Simulation summary

| crystal | method | remark | threshold shift [V] | added thickness [Å] | energy per cation from its crystalline oxide [eV] |
|---|---|---|---|---|---|
| a-SiO2/largely crystalline HfO2 stack with a dipole layer of 75% Ca/25% Sn oxide | r2SCAN meta-GGA | a learned potential made the glass | -0.666 | 2.219 | -0.311 |